Computed values

[SevenNet-l3i5 (machine-learned potential)] Co2HfGe2 [Fmmm, No. 69]: unit-cell volume (Z = 4) = 292.6 Å³
[EAM (force field)] TiAl2 [I41/amd]: unit-cell volume = 398.4 Å³, number of formula units Z = 8, volume per atom = 16.60 Å³
[revTPSS] BaMnF4 [Cmc21, No. 36]: unit-cell volume = 387.6 Å³, number of atoms in the cell = 24
[r²SCAN] LiTl3Te2S6 [C2/m, No. 12]: unit-cell volume = 590.2 Å³, number of atoms in the cell = 24
[optB88-vdW] AgAlTiSe4 [I-4, No. 82]: unit-cell volume (Z = 2) = 372.4 Å³
[r²SCAN] TaO2F [P4/mmm, No. 123]: unit-cell volume = 239.0 Å³, number of formula units Z = 4, volume per atom = 14.94 Å³
[r²SCAN] Na2InGaTe4 [I-42m, No. 121]: unit-cell volume = 579.1 Å³, number of formula units Z = 2
[r²SCAN] Ce3HfSb5 [P63/mcm, No. 193]: unit-cell volume (18 atoms) = 500.0 Å³
[SevenNet-l3i5 (machine-learned potential)] Cs3KSc2In2O8 [C2/m, No. 12]: unit-cell volume (32 atoms) = 528.5 Å³
[HSE12] Zn3Y [Pm-3m]: unit-cell volume = 78.82 Å³, number of formula units Z = 1, volume per atom = 19.70 Å³
[HSE12] Ti2V3Pd [R-3m, No. 166]: unit-cell volume (hexagonal axes, Z = 3) = 263.3 Å³
[r2SCAN+U+rVV10] Cu3O2(AsF6) [C2/m, No. 12]: unit-cell volume = 315.8 Å³, number of atoms in the cell = 24